DFT results

Q: What does SevenNet-l3i5 (machine-learned potential) give for orthorhombic IrCu in Cmmm?
A: The unit cell volume is 55.57 Å³, the number of formula units Z is 2 and the volume per atom is 13.89 Å³.

Q: What does GFN1-xTB (tight binding) give for tetragonal In4P2AsSb in I-4?
A: The volume of the conventional unit cell is 457.0 Å³ and the number of atoms in the cell is 16.